Sr2Mo3O8 [R3m]
functional: HSE
unit cell volume (hexagonal axes, Z = 3): 514.4 Å³

LuGa3 [P6_3/mmc]
functional: r²SCAN
conventional cell volume (8 atoms): 145.4 Å³